Calculated properties

r²SCAN with spin–orbit coupling run on Ba₂CaBi₂ in Cmc2₁, #36 (remark: The undoped crystal's own electrons and holes change the coefficient by 10 μV/K or more up to 10¹⁸ per cm³ at 900 K, and the second set's often at heavier doping and lower temperature too. Those values hang on the gap, and on giving electrons and holes the same relaxation time. r2SCAN usually makes a gap too narrow) finished: intrinsic S_aa(600 K) = -398 μV K⁻¹, intrinsic S_aa(900 K) = -295 μV K⁻¹, undoped thermopower at 600 K with ∇T along b = -587 μV K⁻¹, undoped thermopower at 900 K with ∇T along b = -386 μV K⁻¹, thermopower S (undoped, c direction, 900 K) = -164 μV K⁻¹
r²SCAN with spin–orbit coupling run on MgHg₂CdSe₄ in I4̄2m, #121 (remark: The undoped crystal's own electrons and holes change the coefficient by 10 μV/K or more up to 10¹⁸ per cm³ at 600 K and up to 10¹⁹ at 900 K, and the second set's often at heavier doping and lower temperature too. Those values, of which some even have their sign reversed, hang on the gap, and on giving electrons and holes the same relaxation time. r2SCAN usually makes a gap too narrow. HSE06 gives these bands a gap of 1.03 eV) finished: intrinsic S_aa(600 K) = -395 μV K⁻¹, intrinsic S_aa(900 K) = -256 μV K⁻¹, thermopower S (undoped, c direction, 600 K) = -398 μV K⁻¹, thermopower S (undoped, c direction, 900 K) = -260 μV K⁻¹
r²SCAN+rVV10 with HSE06 band edges run on Ca₂MgAs₂ in Cmc2₁, #36, vacancy on the Ca sublattice, 4a site at x = 0, y = 0.03, z = 0, growth conditions giving the lowest defect formation energy (remark: further charges may be stable) finished: defect formation energy ΔH_D,q (q = +2, E_F = E_V) = 2.95 eV, defect formation energy ΔH_D,q (q = +1, E_F = E_V) = 3.64 eV, defect formation energy ΔH_D,q (q = -1, E_F = E_V) = 3.26 eV, defect formation energy ΔH_D,q (q = -2, E_F = E_V) = 3.42 eV
hybrid DFT (HSE06) run on SnHfSiGeO₇ in P1, #1 finished: computed min. direct gap = 4.147 eV
DFT-PBEsol run on MnCoP₄ in P2/m, #10 finished: frequency of the lowest Γ-point optical mode (negative values denote imaginary frequencies) = 183.1 1/cm
r²SCAN with spin–orbit coupling run on AgGeBO₄ in I4̄, #82 finished: band gap E_g including spin-orbit coupling (r2SCAN) = 2.20 eV
DFT (r2SCAN) run on Ti3Al in I4/mmm, (100) surface, 5.9 Å film finished: average nearest-neighbor distance = 2.741 Å, slab thickness d between the centres of the outermost atoms = 3.802 Å, minimum nearest-neighbour distance = 2.740 Å
r²SCAN+rVV10 run on C8H12CdN10O2 in Cc finished: incompressibility = 18 GPa